Simulation summary

| crystal | space group | case | theory | remark | result |
|---|---|---|---|---|---|
| BCo6Hf2 | Fm-3m | - | DFT (r2SCAN) | - | magnetization 0.32 T; P(EF) -88 % |
| Mg(NO3)2·2H2O | P21/c | - | r²SCAN+rVV10 and r²SCAN | - | band center of the strongest IR absorption 1378 cm⁻¹; integrated IR intensity (strongest peak) 2012 km/mol; sum of infrared (IR) band intensities 8997 km/mol; max. polar LO freq. 3693 cm⁻¹ |
| double-layer CuTe | - | - | r²SCAN+rVV10 | - | normal stiffness Kn 46.2 GPa/nm; shear-mode force constant per unit area 20.6 GPa/nm; vertical distance between the layers' facing surface atoms 3.282 Å |
| CrNb3O24P6 | R3 | - | r²SCAN+U | without LO-TO splitting | highest-frequency Γ mode without LO–TO splitting 1294 cm⁻¹ |
| Sr3(SeO3)2Cl2 | C2 | - | hybrid DFT (HSE06) | - | calculated Eg 5.7 eV |
| Sc8AsP3Te3 | R-3m | - | DFT (r2SCAN) | - | D(EF) 0.50 per eV per atom |
| Pt5RhZn6 | P2/m | - | DFT (r2SCAN) | - | mean atomic volume 14 Å³/atom |
| hexagonal lanthanum oxysulphide | - | temperature: 300, grain: 20, mass of: O, mass: 4.0 | Boltzmann equation in r²SCAN, with O's mass set to 4 | - | r2SCAN Boltzmann-transport lattice thermal conductivity κ_lat at 300 K, averaged over x, y and z, with the mass of one element artificially changed 16.06 W/mK; largest principal value of the r2SCAN BTE lattice thermal conductivity tensor at 300 K with the mass of one element artificially altered 18.12 W/mK; smallest principal component of the lattice thermal conductivity tensor at 300 K from the Boltzmann transport equation with r²SCAN and a modified mass for one element 11.93 W/mK; ratio of maximum to minimum directional lattice thermal conductivity at 300 K from the Boltzmann transport equation with r2SCAN and an altered atomic mass for one element 1.52; mean phonon thermal conductivity of the isotopically pure crystal at 300 K from the Boltzmann transport equation in r2SCAN, with the mass of one element altered 16.10 W/mK; mean phonon Γ/ω at 300 K (r2SCAN BTE, atomic mass of one species altered) 0.90 % |
| Cu2GeSe4Sr | Ama2 | substitutional F on the Se site (F_Se), 4b site (0.25, 0.05, 0.25), under growth conditions most favorable to the defect | r²SCAN with HSE06 band edges | - | defect formation energy of the +1 charge state for EF at the valence band edge 1.32 eV; defect formation energy of the 0 charge state for EF at the valence band edge 2.49 eV; defect formation energy of the -1 charge state for EF at the valence band edge 3.16 eV |
| RhPt7B3 | Cm | - | DFT (r2SCAN) | - | average Bader volume of Rh 13.7 Å^3; average Bader volume of Pt 16.5 Å^3; average Bader volume of B 5.8 Å^3 |
| InLuSn2 | P4/nmm | +4.5% [110]/[001] shear strain | DFT-PBEsol | - | D(E) averaged from about 0.2 eV below to about 0.2 eV above EF 0.452 states/eV per atom; E_strain 3.405 meV atom⁻¹; shear component of the stress tensor 0.863 GPa |
| Ag5InSn | P4/mmm | - | DFT (r2SCAN) | - | indium electric field gradient (Vzz) -3.17 ×10²¹ V/m²; electric field gradient asymmetry η at the indium nucleus 0.00; size of the In NMR quadrupolar coupling CQ 59.2 MHz; position of the highest-frequency peak in the indium NQR spectrum 9.86 MHz; tin electric field gradient (Vzz) 3.81 ×10²¹ V/m²; electric field gradient asymmetry η at the tin nucleus 0.00 |
| IrSSi | P21/c | - | r²SCAN + spin-orbit coupling | The undoped crystal's own electrons and holes change the coefficient by 10 μV/K or more up to 10¹⁸ per cm³ at 900 K, and the second set's often at heavier doping and lower temperature too. Those values hang on the gap, and on giving electrons and holes the same relaxation time. r2SCAN usually makes a gap too narrow. HSE06 gives these bands a gap of 1.75 eV | intrinsic σ/τ along the most conductive axis at 600 K 8.2e-05 ×10¹⁸ per Ω m s; intrinsic σ/τ along the most conductive axis at 900 K 0.0096 ×10¹⁸ per Ω m s; undoped conductivity-to-relaxation-time ratio in the second most conductive principal direction at 600 K 6.6e-05 ×10¹⁸ per Ω m s; undoped conductivity-to-relaxation-time ratio in the second most conductive principal direction at 900 K 0.0066 ×10¹⁸ per Ω m s; undoped electrical conductivity over relaxation time along the third principal axis at 600 K 6e-05 ×10¹⁸ per Ω m s; undoped electrical conductivity over relaxation time along the third principal axis at 900 K 0.0058 ×10¹⁸ per Ω m s |
| Ibam SiSe2(010) on P63mc InN(11-20) | - | - | r²SCAN+rVV10 with HSE06 band edges | - | barrier height for holes going from SiSe2 to InN -0.96 eV; barrier height for electrons going from InN to SiSe2 1.02 eV |
| Fe6IrPt | P4/mmm | - | DFT (r2SCAN) | - | logarithmic volume derivative of the magnetic moment 0.37; bulk modulus 209 GPa |
| LiO12Pu3Rb4 | I4/m | - | r²SCAN+U | - | size of the Li NMR quadrupolar coupling CQ 0.026 MHz; position of the highest-frequency peak in the lithium NQR spectrum 0.013 MHz |